[PBEsol+DMFT] orthorhombic BaNiSnSb [Cmcm]: highest long-lived on-site d-electron moment in the paramagnetic (PM) phase = 0.063 μB, max. d-shell μ_inst = 0.955 μB, m*/m_band = 1.154